{"formula": "K2Ti4O9", "sg": "P21/m", "xc": "r2SCAN+U", "formation energy per atom [eV atom⁻¹]": -3.09}